Computed values

Within DFT (r2SCAN), Fr2RbCuF6 in Fm-3m is found to have an energy above hull (E_hull) of 0.0 meV/atom, a mass density of 6.03 g cm⁻³ and a ΔH_f (incl. SOC) of -2.547 eV per atom.
Na3Cu(CO3)(PO4) in P2_1/m was studied in DFT (r2SCAN), where its energy above hull (E_hull) equals 0.0 meV/atom, its cohesive energy per atom equals 4.87 eV per atom and its mass density equals 3.21 g cm⁻³.
Within r²SCAN+U, MnTi2SbO8 in Cmmm is found to have an energy above hull (E_hull) of 7 meV/atom, a mass density of 5.11 g cm⁻³ and a ΔH_f (incl. SOC) of -2.555 eV per atom.
Na3Rh2VS6 in C2/m was studied in DFT (r2SCAN), where its energy above hull (E_hull) equals 21 meV/atom, its cohesive energy per atom equals 4.09 eV per atom and its mass density equals 4.02 g cm⁻³.
Li4CuCo5O12 in C2 was studied in r²SCAN+U, where its energy above hull (E_hull) equals 69 meV/atom and its mass density equals 4.86 g cm⁻³.
Rb2USnSe4 in P2/m was studied in r²SCAN+rVV10, where its energy above hull (E_hull) equals 0.0 meV/atom, its cohesive energy per atom equals 4.05 eV per atom, its mass density equals 5.54 g cm⁻³ and its ΔH_f (incl. SOC) equals -1.302 eV per atom.
Na2Li2ZnTeO6 in C2 was studied in DFT (r2SCAN), where its energy above hull (E_hull) equals 0.0 meV/atom, its cohesive energy per atom equals 3.96 eV per atom, its mass density equals 4.60 g cm⁻³ and its ΔH_f (incl. SOC) equals -1.779 eV per atom.
Ca2AgRh3O8 in R3m was studied in DFT (r2SCAN), where its energy above hull (E_hull) equals 69 meV/atom, its cohesive energy per atom equals 4.80 eV per atom and its mass density equals 5.74 g cm⁻³.
Within r²SCAN+rVV10, C6H7O3F in P1 is found to have an energy above hull (E_hull) of 404 meV/atom, a cohesive energy per atom of 4.61 eV per atom and a mass density of 1.80 g cm⁻³.
BaGdI4 in C2/c was studied in r²SCAN+rVV10, where its energy above hull (E_hull) equals 57 meV/atom, its cohesive energy per atom equals 3.81 eV per atom, its mass density equals 5.70 g cm⁻³ and its ΔH_f (incl. SOC) equals -1.738 eV per atom.
Within r²SCAN+U+rVV10, Cu3(TeO3)2Br2 in C2/m is found to have an energy above hull (E_hull) of 12 meV/atom, a mass density of 5.17 g cm⁻³ and a ΔH_f (incl. SOC) of -0.889 eV per atom.
La5Ti4O15 in P2_1/c was studied in r²SCAN+U, where its energy above hull (E_hull) equals 43 meV/atom and its mass density equals 6.32 g cm⁻³.
MgFe4(PO4)4 in P-1 was studied in r²SCAN+U, where its energy above hull (E_hull) equals 86 meV/atom and its mass density equals 2.92 g cm⁻³.
Within DFT (r2SCAN), type-I clathrate Sn is found to have an energy above hull (E_hull) of 44 meV/atom, a cohesive energy per atom of 3.22 eV per atom, a mass density of 4.95 g cm⁻³ and a ΔH_f (incl. SOC) of 0.045 eV per atom. Measurements on Sn (I41/amd) find a cohesive energy of 302.1 kJ/mol, or 3.131 eV per atom (enthalpy of atomization at 298 K). Measurements on Sn (grey, Fd-3m) find a formation enthalpy of -2.1 kJ/mol, or -0.0218 eV/atom (relative to white Sn). Measurements on Sn (white tin, I41/amd) find a density of 7.28 g/cm³ (293 K).
Within r²SCAN+rVV10, K2AuVSe4 in Fddd is found to have an energy above hull (E_hull) of 13 meV/atom, a cohesive energy per atom of 3.62 eV per atom, a mass density of 4.82 g cm⁻³ and a ΔH_f (incl. SOC) of -0.950 eV per atom.
Within DFT (r2SCAN), SrTiF6 in R-3 is found to have an energy above hull (E_hull) of 13 meV/atom, a cohesive energy per atom of 5.38 eV per atom and a mass density of 3.05 g cm⁻³.
Within r²SCAN+U, CsRb2CrF6 in P-1 is found to have an energy above hull (E_hull) of 36 meV/atom and a mass density of 3.99 g cm⁻³.
Within r²SCAN+rVV10, K3PmDy2S6 in C2/m (remark: 4f levels left out) is found to have an energy above hull (E_hull) of 2 meV/atom and a mass density of 4.16 g cm⁻³.
Within r²SCAN+rVV10, InGaSe3 in P2_1/m is found to have an energy above hull (E_hull) of 47 meV/atom, a cohesive energy per atom of 3.40 eV per atom and a mass density of 5.29 g cm⁻³.
Within r²SCAN+rVV10, SrAgBr2Cl in P2_1/m is found to have an energy above hull (E_hull) of 85 meV/atom, a cohesive energy per atom of 3.60 eV per atom and a mass density of 4.56 g cm⁻³.
Within r²SCAN+rVV10, K3SmAc2Te6 in C2/m (remark: 4f levels left out) is found to have an energy above hull (E_hull) of 9 meV/atom, a mass density of 5.25 g cm⁻³ and a ΔH_f (incl. SOC) of -1.702 eV per atom.
Within r²SCAN+U, Tl2NpO2F4 in C2/m is found to have an energy above hull (E_hull) of 3 meV/atom and a mass density of 7.79 g cm⁻³.
KDyGe2O6 in C2/c was studied in DFT (r2SCAN) (remark: 4f levels left out), where its energy above hull (E_hull) equals 0.0 meV/atom and its mass density equals 5.12 g cm⁻³.
Within r²SCAN+U, Rb2WClF6 in P1 is found to have an energy above hull (E_hull) of 43 meV/atom and a mass density of 3.77 g cm⁻³.